Formula, Symmetry, Functional, Energy of formation [eV per atom]
ZnCd₃S₂Te₂, "Cm, #8", vdW-DF3-opt1, -0.54
K3Ca2NbO6, C2/m, r2SCAN, -2.65
Rb₂CeF₆, "Immm, #71", r2SCAN, -3.63
Ba2NiIrO6, Fm-3m, r2SCAN+U, -2.00
WNbAl10, P312, WC, -0.19
AgCuAl2Te4, I-42m, HSE06, -0.48
Au₂SbTe, "Amm2, #38", PBEsol, -0.02
YZr₈, "I4/mmm, #139", r2SCAN, 0.11
MgBe₃O₄, "Cmc2₁, #36", HSE06, -2.78
CsTlPb2Cl6, R3, HSE06, -1.40
Cu₄Mn₁₃Al₁₁Te₃₂, "P-4, #81", r2SCAN, -0.52
TmNiSi₂, "Cmcm, #63", r2SCAN, -0.86
Na₅InO₄, "C2/m, #12", r2SCAN, -1.47
Ce₃Pd₃Bi₄, "I-43d, #220", RPBE, -0.78
LiCuIn₂Te₃Se, "Cm, #8", PET-OMat-S (machine-learned potential), -0.50
Hf₃ZrCN₃, "Pm-3m, #221", r2SCAN+SOC, -1.75